{"formula": "Pt5Si2", "sg": "No. 139", "xc": "DFT (r2SCAN)", "cell volume [Å³]": 443.0, "number of formula units Z": 4}